First-principles data

compound; space group; functional; result
LiCuGa2S4; Aem2; DFT-PBEsol; unit-cell volume (32 atoms) 607.0 Å³
W3Cu; Pm-3m; revPBE; "unit-cell volume 61.42 Å³; number of formula units Z 1"